{"formula": "Ag2 Ga1 In1 Se4(101) slab", "sg": "I-4", "case": "terminated by Se over In, from the bulk band edges", "xc": "HSE06", "surface EA [eV]": 4.8}